With HSE06+SOC, we obtain for 1T-ZrS2 a undoped Seebeck coefficient (900 K) of -71 μV/K.

Calculations on a random substitutional alloy of Co2MnGe0.75Sn0.25 [Fm-3m, No. 225] with r²SCAN yield a mixing energy of 11.9 meV/atom, an interaction parameter of 0.254 eV per shared site, a net spin moment of 1.26 μB/atom, a density of 8.96 g/cm³ and a volume above Vegard's law of 0.1 %.

With r²SCAN, we obtain for NbAu8Al2 [C2/m] a quadrupole coupling size (Al) of 6.41 MHz and a highest NQR line (Al) of 1.75 MHz.

With r²SCAN+U, we obtain for SrLaTi2O6 [I-42m, No. 121] a magnetisation of 0.096 T and a spin polarisation at Fermi level of 100 %.

Calculations on CoRhPd4 [C2/m, No. 12] with r²SCAN yield a volume of 14.3 Å³/atom.

Calculations on nabimusaite (KCa12Si4O18(SO4)2F) with r²SCAN yield an electrons per atom (filled shells, K 3p) of 6.0, a band centre from the valence band top (filled shells, K 3p) of -12.06 eV, an electrons per atom (filled shells, Si 3p) of 0.9, a band centre from the valence band top (filled shells, Si 3p) of -3.73 eV, an electrons per atom (filled shells, S 3p) of 1.2 and a band centre from the valence band top (filled shells, S 3p) of -7.33 eV.

With r²SCAN+U, we obtain for CuMg14MnO16 [Pmmm, No. 47] a field gradient Vzz (Cu) of -5.73 ×10²¹ V/m², a field gradient's asymmetry (Cu) of 0.14, a quadrupole coupling size (Cu) of 30.5 MHz, a highest NQR line (Cu) of 15.3 MHz, a field gradient Vzz (Mn) of 0.98 ×10²¹ V/m² and a field gradient's asymmetry (Mn) of 0.75.

With r²SCAN+SOC, we obtain for electron carriers in Be2Si2As3P [C2, No. 5] a Seebeck coefficient at 600 K (doping 1e+18 per cm³) of -564 μV/K, a Seebeck coefficient at 600 K (doping 1e+19 per cm³) of -369 μV/K, a Seebeck coefficient at 600 K (doping 1e+20 per cm³) of -192 μV/K and a Seebeck coefficient at 600 K (doping 1e+21 per cm³) of -74 μV/K.

Calculations on Mg2Rh3Ge [P-3m1, No. 164] with r²SCAN yield a field gradient Vzz (Mg) of 0.02 ×10²¹ V/m², a field gradient Vzz (Ge) of -0.40 ×10²¹ V/m², a field gradient's asymmetry (Ge) of 0.00, a quadrupole coupling size (Ge) of 1.89 MHz and a highest NQR line (Ge) of 0.315 MHz.

Calculations on the (10-10) FePtSbO6 surface [P-31c, No. 163] (outermost layer a half-occupied layer of Fe2O4, subsurface PtSbO4) with r²SCAN+U yield a filled surface states above valence top of 0.32 eV, an empty surface states below conduction bottom of 0.52 eV and a tensile surface stress averaged over directions of -0.9 N/m.

With rVV10, we obtain for TiAs2O6H2 [P-3] a lowest optical phonon at the zone centre (negative if imaginary) of 100.7 cm⁻¹.

With WC, we obtain for La4CoAg2 [C2/m, No. 12] (at 8 GPa) a density of states within about 0.2 eV of the Fermi level of 0.918 states/eV per atom.

With r²SCAN shifted to the HSE06 gap, we obtain for AgPdAuO4 [Imma, No. 74] a refractive index at long wavelengths of 3.19, an electronic permittivity of 10.1, a refractive index at 589 nm of 3.40, a birefringence at long wavelengths of 0.399, a birefringence at 589 nm of 0.689 and an onset of direct absorption at 1 per μm of 1.36 eV.

With r²SCAN with HSE06 band edges, we obtain for hafnium on the barium site in Ba3HfF10 [Cmcm, No. 63] (site 4c at 0 0.11 0.25) a transition level above valence band (+2/0) of 7.30 eV, a transition level below conduction band (+2/0) of 1.66 eV, a transition level above valence band (0/-1) of 8.11 eV, a transition level below conduction band (0/-1) of 0.84 eV and a transition level above valence band (-1/-2) of 8.60 eV.

With r²SCAN shifted to the HSE06 gap, we obtain for CsSbO3 [R-3, No. 148] an onset of direct absorption at 1 per μm of 4.94 eV, a calculated onset above band gap of 0.55 eV, an onset of direct absorption at 10 per μm of 5.32 eV, a direct absorption at 589 nm of 0.00 per μm and an efficiency of an ideal solar cell 0.5 μm thick by direct absorption of 0.0 %.

With RPA+ on r²SCAN's orbitals, we obtain for migration of the sulfur interstitial in β-Ga2O3 (2+ charge state) (remark: this method missed its lab check) a migration barrier (along [0 1 0]) of 0.84 eV.